{"compound": "SnSi5C4Ge2", "space_group": "Pmm2", "method": "r2SCAN", "a-axis length [Å]": 3.394, "unit cell dimension b [Å]": 3.424, "cell length c [Å]": 14.77}